Computed values

With r2SCAN, we obtain for Fe6Ge2B (P-62m) a mean Bader charge (Fe) of 0.28 e, a mean Bader charge (Ge) of -0.46 e and a mean Bader charge (B) of -0.76 e.